DFT results

stibioclaudetite (SbAsO3) [P21/c] by r2SCAN+rVV10 => effective electron mass at 9° to the ab-plane normal 0.86 mₑ, me* along b 0.89 mₑ, electron effective mass along a direction 9° from [100] 1.6 mₑ